DFT results

- MoGeSi (space group Pnma, orthorhombic), +2.4% isotropic strain within the (001) plane: PET-MAD-S 1.6 (machine-learned potential) elastic strain energy 21.59 meV/atom, half-trace of the in-plane stress tensor (compression negative) 9.166 GPa